| Formula | Symmetry | Functional | Mean atoms-in-molecules (AIM) charge on Sc [e] | Mean atoms-in-molecules (AIM) charge on C [e] | Mean atoms-in-molecules (AIM) charge on P [e] |
|---|---|---|---|---|---|
| monoclinic Sc6C3P | P21/m | DFT-r2SCAN | 1.54 | -2.39 | -2.06 |